Computed values

At the r²SCAN level, YGeSe (P4/nmm) shows a permittivity at 633 nm (ε1) of -1.8 and a permittivity at 633 nm (ε2) of 5.0.
According to r²SCAN, Ti4C2ON (P2/m, monoclinic) has a permittivity at 633 nm (ε1) of -2.0 and a permittivity at 633 nm (ε2) of 7.0.
At the r²SCAN level, Cu3Mg4 (P6/mmm, hexagonal) shows a permittivity at 633 nm (ε1) of -28 and a permittivity at 633 nm (ε2) of 12.
At the r²SCAN level, RuNi8S8 (Fm-3m, cubic) shows a permittivity at 633 nm (ε1) of 2.2 and a permittivity at 633 nm (ε2) of 25.